DFT results

SrAu₉Zn₃ [No. 12] was studied in r2SCAN, where its plasma frequency equals 5.54 eV, its rms Fermi velocity ⟨v_F²⟩^(1/2) equals 8.70 ×10⁵ m/s, its ρ_0λ product equals 14.7 ×10⁻¹⁶ Ω m², its min. plasma freq. equals 5.22 eV, its maximum plasma frequency equals 5.71 eV and its ρλ product along the best axis equals 13.5 ×10⁻¹⁶ Ω m².

Within r2SCAN+U, Li₂V₆O₁₅ [No. 12] is found to have a magnetization M of 0.1 μB/atom.

Ga₂MoO₆ [No. 136] was studied in r2SCAN, where its VB1–VB2 splitting equals 0.33 eV.

V(N) in luzonite-type InGa₃N₄ was studied in DD-RSH-CAM, where its ε(+2/+3) − E_v equals 0.48 eV, its E_c − ε(+2/+3) equals 1.91 eV, its ε(+1/+2) − E_v equals 0.59 eV, its E_c − ε(+1/+2) equals 1.80 eV, its ε(0/+1) − E_v equals 2.38 eV and its E_c − ε(0/+1) equals 0.02 eV.

Within r2SCAN, YbMn₂As₂ [No. 164] is found to have an As quadrupolar coupling constant C_Q (absolute value) of 2.50 MHz and a highest zero-field quadrupole resonance frequency of the As nuclei of 1.25 MHz.

Within HSE06 + SOC, wurtzite CdTe is found to have an undoped electrical conductivity over relaxation time along the a axis at 900 K of 0.0011 ×10¹⁸ per Ω m s and an undoped electrical conductivity over relaxation time along the c axis at 900 K of 0.0012 ×10¹⁸ per Ω m s.

Rb2Ba(CO3)2 [R-3m] was studied in r2SCAN, where its volume per atom equals 17 Å³/atom.

Within r2SCAN, NbBe₁₂ [No. 139] is found to have a real part of the dielectric function at 633 nm of -0.22 and an imaginary relative permittivity (2nk) at 633 nm of 20.